CrPd14Ga (P4/mmm), neutral Pd vacancy (site 2 of 5), 32-atom cell; PBEsol+DMFT; largest lasting moment of a d shell in the paramagnet: 4.333 μB; largest instantaneous moment of a d shell: 4.421 μB
monoclinic sodium scandium vanadium oxide (NaScV₂O₇) (No. 5); r2SCAN meta-GGA; energy of formation: -2.86 eV/atom
monoclinic lithium strontium chloride (Li₂Sr₅Cl₁₂) (No. 12); HSE06 hybrid DFT; calculated least direct gap: 6.24 eV; calculated band gap with spin-orbit coupling: 6.19 eV
interface between silver(111) and bismuth oxide (1̄01) (bismite type); r2SCAN+rVV10; spacing: 2.33 Å
tetragonal vanadium tungsten silicide (VW₄Si₃) (No. 140); r2SCAN meta-GGA; elastic constant (C11): 481 GPa; elastic constant (C12): 201 GPa; elastic constant (C13): 171 GPa; elastic constant (C33): 446 GPa; elastic constant (C44): 137 GPa; elastic constant (C66): 160 GPa
monoclinic intermetallic Ti₃WAl (No. 12); r2SCAN meta-GGA; plasma frequency: 2.31 eV; rms Fermi velocity: 2.03 ×10⁵ m/s; resistivity times mean free path: 20.2 ×10⁻¹⁶ Ω m²; lowest plasma frequency: 2.07 eV; highest plasma frequency: 2.44 eV; resistivity times mean free path along best axis: 18.0 ×10⁻¹⁶ Ω m²
cubic ZrRh₃(100) on top of hexagonal molybdenum disulfide (0001), fit 2; r2SCAN+rVV10 with HSE06 band edges (remark: this method failed a lab check: a barrier's change between two metals on one substrate); electron barrier: 0.587 eV; hole barrier: 0.859 eV
cristobalite-type BPO4 (I-4); r2SCAN meta-GGA (remark: signs depend on the cell's orientation); Pockels coefficient (r63): -0.61 pm/V; Pockels coefficient (r41): -0.61 pm/V; Pockels coefficient (r13): -0.39 pm/V; Pockels coefficient (r51): -0.28 pm/V
α-NbO2 (I41/a), at 600 K; r2SCAN meta-GGA; cubic forces at classical thermal displacements percent of harmonic: 23; four phonon percent of heat carrying phonons scattering: 8; tunnelling percent of conductivity: 35
triclinic C₃₉H₃₂CuIOP₂ (No. 1); r2SCAN+rVV10; electrons per atom (filled shells, P 3p): 2.8; band centre from the valence band top (filled shells, P 3p): -4.65 eV; electrons per atom (filled shells, O 2p): 3.9; band centre from the valence band top (filled shells, O 2p): -5.99 eV; electrons per atom (filled shells, I 5p): 5.6; band centre from the valence band top (filled shells, I 5p): -1.33 eV
tetragonal intermetallic Ca₅Pd₂In (No. 140); r2SCAN meta-GGA; field gradient Vzz (Pd): -6.92 ×10²¹ V/m²; field gradient's asymmetry (Pd): 0.01; quadrupole coupling size (Pd): 110 MHz; highest NQR line (Pd): 33.1 MHz; field gradient Vzz (In): 1.06 ×10²¹ V/m²; field gradient's asymmetry (In): 0.00
hexagonal yttrium rhodium boride (Y₂Rh₉B₆) (No. 191); r2SCAN meta-GGA; unscreened plasma energy of free electrons: 3.59 eV; least unscreened plasma energy over polarisations: 3.42 eV; lowest plasmon: 16.74 eV; sunlight absorbed by an opaque piece: 49 %; daylight through a 10 nm film: 30 %; width of hyperbolic range: 0.00 eV
largely disordered Ba₃Al/a-HfO₂ interface, interfacial oxygen 4.5 nm⁻²; r2SCAN with HSE06 band edges (remark: a learned potential made the glass; doubtful); hole barrier: 4.708 eV
hexagonal intermetallic HfPtZn (No. 189); r2SCAN meta-GGA; plasma frequency: 3.97 eV; rms Fermi velocity: 4.57 ×10⁵ m/s; resistivity times mean free path: 15.3 ×10⁻¹⁶ Ω m²; lowest plasma frequency: 3.11 eV; highest plasma frequency: 5.28 eV; resistivity times mean free path along best axis: 9.67 ×10⁻¹⁶ Ω m²
orthorhombic SrCaZnSbAs (No. 36); r2SCAN and r2SCAN+rVV10; electronic permittivity: 10.1; ionic permittivity: 6.31; refractive index: 3.18; birefringence: 0.093; reflectance below the gap: 0.272; electronic polarisability: 24.5 Å³ per formula unit
monolayer ZrSe3 on Al(100); r2SCAN+rVV10 (remark: the sheet didn't stay whole); unrelaxed work of separation: 1.045 J/m²; spacing: 2.589 Å; work function of the contact: 4.350 eV; change of vacuum level on adding the sheet: 0.531 eV
rhombohedral ferrous sulfite (FeSO₃) (No. 148), calculated at 600 K; r2SCAN+U; frequency below which heat is carried in 100 nm grains (50%): 55 cm-1; frequency below which heat is carried in 100 nm grains (90%): 177 cm-1
Ruddlesden–Popper Sr3Ti2O7 (I4/mmm), (110) surface, ending in half a plane of O over Sr3Ti2O3, from the bulk band edges; r2SCAN meta-GGA; surface electron affinity: 3.69 eV
tetragonal silver monoxide; r2SCAN meta-GGA; energy above hull: 0.0 meV/atom; cohesive energy: 3.01 eV/atom; density: 7.65 g/cm³; vs measured: AgO (P21/c): density = 7.5 g/cm³ (298 K)
a-Si₀.₄₁N₀.₂₁H₀.₃₈ (density 2.170 g/cm³); r2SCAN+rVV10 (remark: a learned potential made the glass); pressure: 3.2 GPa
anticotunnite lithium sulphide, -0.5% isotropic strain within the (100) plane; HSE06+BSE; refractive index at 589 nm with excitons: 2.391
rhombohedral KSr₃(CO₃)₄ (No. 155); r2SCAN meta-GGA; mean Bader basin volume (K): 20.4 Å³; mean Bader basin volume (Sr): 17.9 Å³; mean Bader basin volume (C): 3.5 Å³; mean Bader basin volume (O): 18.3 Å³
monoclinic intermetallic Sr₂PdSn₃ (No. 8); r2SCAN meta-GGA; interband ε2 (0.5 eV): 35; interband ε2 (0.75 eV): 29; interband ε2 (1 eV): 34; interband ε2 (1.25 eV): 26; interband ε2 (1.5 eV): 21; interband ε2 (2 eV): 22
orthorhombic calcium ethanedioate (CaC₂O₄) (No. 53); HSE06 hybrid DFT; calculated least direct gap: 4.99 eV